Calculated properties

tetragonal Co1 Mo1 Ni1 W1 (space group P4/nmm), 1 + 1 superlattice by PBEsol+DMFT -> Sommerfeld coefficient 10.836 mJ/(mol K²)